Computed values

| compound | space group | system | theory | result |
|---|---|---|---|---|
| Cr5O12 | Pbcn | - | hybrid DFT (HSE06) | largest sphere-integrated Cr moment magnitude 2.38 Bohr magnetons |
| trigonal As₂Cd₂Sr(10-11) slab | P-3m1 | outermost layer Cd, subsurface As, from the bulk band edges | hybrid DFT (HSE06) | E_vac − E_VBM 4.01 eV |